First-principles data

Calculations on MoP2 (Cmc21) with PET-OMat-S (machine-learned potential) yield a min. optical phonon freq. at Γ (imag. as negative) of 181.4 1/cm. With r2SCAN, we obtain for Al2ZnPt3 (P4/mmm) an incompressibility of 200 GPa. With HSE06, we obtain for FeK2P2S6 (P21/c) a computed band gap of 3.4 eV. Calculations on CHKN4O (P21/c) with HSE06 yield a high-frequency dielectric constant of 2.44, a n of 1.56, an optical anisotropy Δn of 0.235, a below-gap reflectance of 0.048 and an electronic dipole polarizability of 7.59 Å³ per formula unit. Calculations on VSrO3 (P21/m) (at 300 K) with r²SCAN+U yield a lattice thermal conductivity κ_L of 4.7 W/(m K), a κ_lat without phonon-isotope scattering of 4.7 W/(m K), a lattice thermal conductivity at a grain size of 100 nm of 3.2 W/(m K), a lattice contribution to the thermal diffusivity of 2.2 mm²/s, a constant-volume heat capacity of 2.13 MJ/(m³ K) and an anharmonic linewidth/frequency (heat-capacity-weighted, %) of 3.0. Calculations on the (112) surface plane of NbTl2RbO4 (Imm2) with r2SCAN yield a γ_surf of 0.2 J m⁻². With r2SCAN, we obtain for NiBa3ON2 (P4/mmm) a N c-axis RMS displacement at 298 K of 0.098 angstrom and a root-mean-square displacement of nitrogen perpendicular to the c axis at 298 K of 0.113 angstrom. With r2SCAN, we obtain for Cu2MgLa (P63/mmc) a NN Mg–Cu separation of 2.69 angstrom and a NN La–Cu separation of 2.88 angstrom.